Simulation summary

Compound, Symmetry, Method, Remark, Highest phonon wavenumber at q = 0 (without LO–TO splitting) [cm^-1]
rock-salt SnAs, Fm-3m, WC, without LO-TO splitting, 94
CsCl-type CaTl, -, GGA-PBEsol, without LO-TO splitting, 133
Ca2Si, Fm-3m, GGA-PBE, without LO-TO splitting, 215
hexagonal ordered MoSb0.5P0.5, #187, r²SCAN, without LO-TO splitting, 395